{"formula": "NiRu2IrAl4", "sg": "R-3m", "xc": "DFT (r2SCAN)", "reflectance (450 nm) [%]": 45, "reflectance (550 nm) [%]": 46, "reflectance (633 nm) [%]": 46, "reflectance (650 nm) [%]": 46}
{"formula": "PdCu2Au", "sg": "P4/mmm", "xc": "DFT (r2SCAN)", "calculated band gap with spin-orbit coupling [eV]": 0.00}
{"formula": "olivine-type Mg2SiSe4", "xc": "DFT (r2SCAN)", "density [g/cm³]": 3.97, "energy above competing phases [meV/atom]": -18, "cohesive energy [eV/atom]": 3.69}
{"formula": "KBa2BiI2", "sg": "R-3m", "xc": "r2SCAN+rVV10", "density [g/cm³]": 4.70, "energy above competing phases [meV/atom]": 22, "cohesive energy [eV/atom]": 3.40}
{"formula": "Mg2PtNpO8", "sg": "Cmmm", "xc": "DFT (r2SCAN)", "nearest neighbours (Pt–O) [Å]": 1.88, "nearest neighbours (Np–O) [Å]": 1.93, "nearest neighbours (Mg–O) [Å]": 2.06}
{"formula": "CoPtCu", "sg": "P4/nmm", "xc": "DFT (r2SCAN)", "lowest optical phonon at the zone centre (negative if imaginary) [cm⁻¹]": 70.79}
{"formula": "TiTaCAs", "sg": "P63mc", "xc": "DFT (r2SCAN)", "band centre from the Fermi level (filled shells, As 4s) [eV]": -11.68, "electrons per atom (filled shells, As 4p)": 3.7, "band centre from the Fermi level (filled shells, As 4p) [eV]": -3.76}
{"formula": "amorphous 39.1Al2O3-37.7HfO2-17.4SiO2-5.8La2O3 (mol%)", "xc": "r2SCAN+rVV10", "remark": "a learned potential made the glass", "Cahill-Pohl minimum thermal conductivity at 300 K [W/(m K)]": 1.1, "Cahill-Pohl minimum thermal conductivity at high temperature [W/(m K)]": 1.2, "longitudinal speed of sound [km/s]": 5.49, "transverse speed of sound [km/s]": 3.06}
{"formula": "Na2InGaH4", "sg": "Amm2", "xc": "hybrid DFT (HSE06)", "calculated smallest direct gap [eV]": 1.618}
{"formula": "Cs2KI3", "sg": "P-3m1", "xc": "r2SCAN+rVV10", "gap slope with pressure [meV/GPa]": 190, "calculated gap slope with log volume [eV]": -2.26, "calculated least direct gap slope with log volume [eV]": -2.26, "hydrostatic bulk modulus [GPa]": 11.9}
{"formula": "K2VS2F", "sg": "P-3m1", "xc": "hybrid DFT (HSE06)", "calculated band gap [eV]": 1.66}
{"formula": "PdGaSn", "sg": "F-43m", "xc": "DFT (r2SCAN)", "reflectance (450 nm) [%]": 75, "reflectance (550 nm) [%]": 63, "reflectance (633 nm) [%]": 55, "reflectance (650 nm) [%]": 54}
{"formula": "Ba2Hf3O8", "sg": "C2/m", "case": "substitutional Cl impurity at the O site, 4i site at (0.4, 0, 0.53), under the growth conditions most favorable for the defect", "xc": "r2SCAN with HSE06 band edges", "remark": "further charges may be stable", "formation energy with Fermi level in mid gap [eV]": -0.40}
{"formula": "Ti4ON4", "sg": "I4/m", "case": "(130) surface plane", "xc": "DFT (r2SCAN)", "work function [eV]": 3.27}
{"formula": "Mg2AlTaN4", "sg": "Pmn2_1", "case": "temp. 300 K", "xc": "DFT (r2SCAN)", "cubic forces at classical thermal displacements percent of harmonic": 14, "four phonon percent of heat carrying phonons scattering": 2, "tunnelling percent of conductivity": 0.00}
{"formula": "Ba2V5O9", "sg": "P4/mmm", "xc": "r2SCAN+U", "largest spin moment within a sphere [μB]": 1.40}
{"formula": "SmAgIn2", "sg": "I4/mmm", "xc": "isotropic Eliashberg theory in r2SCAN", "superconducting temperature by isotropic Eliashberg theory in r2SCAN, with any correction for spin-orbit coupling [K]": 0.0}
{"formula": "halite (sodium chloride)", "xc": "BEEF-vdW", "bulk modulus [GPa]": 24, "measured": "bulk modulus 24 GPa (rock salt)"}
{"formula": "Mg4Ni3Pd", "sg": "R-3m", "xc": "DFT (r2SCAN)", "remark": "metallic, and in good metals electrons carry most of the heat", "bulk over shear modulus": 2.05, "longitudinal sound speed [km/s]": 5.41, "transverse sound speed [km/s]": 2.94, "mean sound speed [km/s]": 3.28, "Debye temperature [K]": 403, "minimum lattice thermal conductivity [W/(m K)]": 1.1}
{"formula": "Pb2SeTe", "case": "sheet", "xc": "DFT (r2SCAN)", "ionization potential [eV]": 4.50}
{"formula": "Ba4RhAsBrCl", "sg": "P2/m", "case": "[010] axis strained uniaxially by +2%", "xc": "DFT-PBEsol", "remark": "doubtful", "mean electronic relative permittivity": 7.342, "long-wavelength refractive index (mean over directions)": 2.710}
{"formula": "ZrPdAu4", "sg": "C2/m", "xc": "DFT (r2SCAN)", "interband ε2 (0.5 eV)": 36, "interband ε2 (0.75 eV)": 39, "interband ε2 (1 eV)": 44, "interband ε2 (1.25 eV)": 35, "interband ε2 (1.5 eV)": 26, "interband ε2 (2 eV)": 20}
{"formula": "V2B5", "sg": "P6/mmm", "case": "without spin polarization", "xc": "DFT (r2SCAN)", "volume [Å³ per atom]": 7.7}
{"formula": "Ru(10-10)/NbRu(110), coincidence cell 4", "xc": "r2SCAN+rVV10", "work of separation [J/m²]": 5.68, "shortest distance across [Å]": 2.56, "contact potential [eV]": 0.362}